DFT results

Cu₂Ni₅Ir (space group Immm) / SevenNet-l3i5 (machine-learned potential) / cell volume: 184.1 Å³ / number of formula units Z: 2 / volume per atom: 11.51 Å³
Ga₂Al₂InBP₆ (space group Cm) / MACE-MPA-0 (machine-learned potential) / volume of the conventional unit cell: 485.7 Å³ / number of atoms in the cell: 24
NbAu2 (space group Cmmm) / r2SCAN+SOC / volume of the unit cell (6 atoms): 102.6 Å³
orthorhombic CrPrO₃ / r2SCAN+U / unit cell volume: 233.6 Å³ / number of formula units Z: 4 / volume per atom: 11.68 Å³
TlGaAl3O8 (space group Cm) / MACE-MPA-0 (machine-learned potential) / conventional cell volume (26 atoms): 282.0 Å³
CuSi₂O₅ (space group P2/m) / r2SCAN+U+rVV10 / volume of the conventional unit cell (Z = 1): 91.44 Å³ / volume per atom: 11.43 Å³
TcLiO₄ (space group Fd3̄m) / r2SCAN / unit-cell volume (Z = 8): 642.7 Å³
CaNiGa6 (space group P4/mmm) / PBEsol / unit cell volume: 139.2 Å³ / number of formula units Z: 1
Cd₂OSe (space group Pnma) / SevenNet-l3i5 (machine-learned potential) / unit-cell volume (16 atoms): 343.4 Å³
WSi₃O₈ (space group C2) / PBEsol (remark: doubtful: a missing or small moment may come from starting with too little spin, or none) / volume of the conventional unit cell (24 atoms): 393.6 Å³
ZnGeN₂ (space group P3m1) / vdW-DF-cx / unit cell volume (Z = 1): 47.30 Å³
MgY₅ (space group R32) / r2SCAN / volume of the unit cell (hexagonal axes): 576.7 Å³ / number of atoms in the cell: 18
CoIrSrB₂ (space group I4̄m2) / r2SCAN+rVV10 / unit-cell volume: 149.0 Å³ / number of formula units Z: 2 / volume per atom: 14.90 Å³
CoBrCl (space group I2₁2₁2₁) / r2SCAN+U+rVV10 / volume of the conventional unit cell: 319.2 Å³ / number of atoms in the cell: 12
Ga₂AlN₃ (space group P3̄m1) / r2SCAN+rVV10 / unit-cell volume (Z = 2): 183.4 Å³
Ca2AsH (space group P-3m1) / PBE / volume of the conventional unit cell: 101.9 Å³ / number of atoms in the cell: 4